{"formula": "W3RuN4", "sg": "Fmm2", "xc": "DFT (r2SCAN)", "cell volume V [Å³]": 663.8, "number of formula units Z": 8}
{"formula": "GeSbTe2I", "sg": "R-3m", "xc": "DFT (r2SCAN)", "unit cell volume (hexagonal axes, 30 atoms) [Å³]": 1015}
{"formula": "La2MgMoO6", "sg": "P-1", "xc": "r2SCAN+U", "cell volume V (Z = 1) [Å³]": 126.8, "volume per atom [Å³]": 12.68}
{"formula": "Ga2SeS", "sg": "C2/m", "xc": "rVV10", "unit-cell volume (16 atoms) [Å³]": 387.6}
{"formula": "bct C", "sg": "I4/mmm", "xc": "DFT (r2SCAN)", "conventional cell volume [Å³]": 47.66, "number of atoms in the cell": 8}
{"formula": "CuSc2O6Te", "sg": "P21/c", "xc": "DFT (r2SCAN)", "cell volume (Z = 4) [Å³]": 499.6}
{"formula": "MnIn2Ba2O6", "sg": "I4/mmm", "xc": "PET-OMat-S (machine-learned potential)", "volume of the conventional unit cell (22 atoms) [Å³]": 358.7}
{"formula": "TiSi3O8", "sg": "Cmmm", "xc": "PET-MAD-S 1.6 (machine-learned potential)", "conventional cell volume [Å³]": 202.0, "number of formula units Z": 2, "volume per atom [Å³]": 8.418}
{"formula": "Sn2RbKO3", "sg": "R-3m", "xc": "hybrid DFT (HSE06)", "unit-cell volume (hexagonal axes, 21 atoms) [Å³]": 474.1, "volume per atom [Å³]": 22.57}
{"formula": "rutile TiO2", "sg": "P42/mnm", "xc": "MACE-MPA-0 (machine-learned potential)", "unit-cell volume [Å³]": 64.08, "number of atoms in the cell": 6, "volume per atom [Å³]": 10.68}
{"formula": "Ba2NaO", "sg": "Cmme", "xc": "r2SCAN+rVV10", "cell volume (16 atoms) [Å³]": 710.2}
{"formula": "ZrBi2CaS6", "sg": "R-3m", "xc": "DFT (r2SCAN)", "cell volume (hexagonal axes, Z = 3) [Å³]": 768.9}
{"formula": "TiGe2O6", "sg": "C2", "xc": "DFT (PBEsol)", "unit cell volume (Z = 2) [Å³]": 274.4}
{"formula": "Si3Ge2Sn", "sg": "Imm2", "xc": "PET-OMAD-S (machine-learned potential)", "volume of the conventional unit cell (Z = 2) [Å³]": 276.3}
{"formula": "Pa2Rh2Sn", "sg": "P4/mbm", "xc": "DFT (r2SCAN)", "unit cell volume [Å³]": 210.3, "number of atoms in the cell": 10, "volume per atom [Å³]": 21.03}
{"formula": "zirconium(III) nitride (ZrN)", "sg": "P63/mmc", "xc": "DFT (PBE)", "unit cell volume [Å³]": 48.47, "number of formula units Z": 2}
{"formula": "HfMg4N4", "sg": "P1", "xc": "DFT (r2SCAN)", "conventional cell volume (54 atoms) [Å³]": 640.4}
{"formula": "In4Cu3Ca8N5", "sg": "Immm", "xc": "DFT (r2SCAN)", "cell volume V (40 atoms) [Å³]": 780.0}
{"formula": "copper monoxide (CuO)", "sg": "P42/mmc", "xc": "PET-MAD-S 1.6 (machine-learned potential)", "unit-cell volume [Å³]": 42.72, "number of formula units Z": 2}
{"formula": "L1₂-ordered AgPt3", "xc": "DFT (PBEsol)", "volume of the conventional unit cell [Å³]": 61.07, "number of formula units Z": 1, "volume per atom [Å³]": 15.27}
{"formula": "AlVSb", "sg": "P3112", "xc": "DFT (LDA)", "unit cell volume [Å³]": 145.2, "number of atoms in the cell": 9}
{"formula": "NaK3N4Cl2", "sg": "Cm", "xc": "hybrid DFT (HSE06)", "conventional cell volume (20 atoms) [Å³]": 450.2}
{"formula": "SnSiTe3", "sg": "C2/m", "xc": "DFT (LDA)", "cell volume (20 atoms) [Å³]": 643.6}
{"formula": "FePt2Ni", "sg": "Cmmm", "xc": "optPBE-vdW", "unit cell volume [Å³]": 111.4, "number of formula units Z": 2}
{"formula": "MgBaSe2", "sg": "Cmcm", "xc": "SOGGA", "unit cell volume (Z = 4) [Å³]": 456.6}
{"formula": "Al3Ga2InAs6", "sg": "Cm", "xc": "DFT (PBEsol)", "volume of the unit cell [Å³]": 570.0, "number of atoms in the cell": 24, "volume per atom [Å³]": 23.75}
{"formula": "ZrSrN2", "sg": "P63/mmc", "xc": "r2SCAN+rVV10", "unit cell volume [Å³]": 114.9, "number of formula units Z": 2}
{"formula": "CaN6", "sg": "Fddd", "xc": "SevenNet-l3i5 (machine-learned potential)", "unit-cell volume [Å³]": 768.8, "number of formula units Z": 8}
{"formula": "Al3P2As", "sg": "P3m1", "xc": "DFT (LDA)", "cell volume (Z = 1) [Å³]": 125.0}
{"formula": "Fe5ThP3", "sg": "Pnma", "xc": "DFT (r2SCAN)", "volume of the unit cell [Å³]": 495.7, "number of formula units Z": 4, "volume per atom [Å³]": 13.77}
{"formula": "V2Cs2TeSSe4", "sg": "P1", "xc": "rev-vdW-DF2", "conventional cell volume [Å³]": 314.3, "number of formula units Z": 1}
{"formula": "Mn2AuGa", "sg": "P4/mmm", "xc": "DFT (r2SCAN)", "volume of the unit cell (4 atoms) [Å³]": 61.96, "volume per atom [Å³]": 15.49}